Q: What does r2SCAN give for ScZrS<sub>3</sub> (space group P3m1, No. 156)?
A: The unit cell volume is 108.6 Å³ and the number of formula units Z is 1.

Task: estimate the r2SCAN result for Ca<sub>2</sub>AlO<sub>3</sub>Cl (space group P4/nmm, No. 129).
Answer: unit cell volume 193.2 Å³, number of formula units Z 2 and volume per atom 13.80 Å³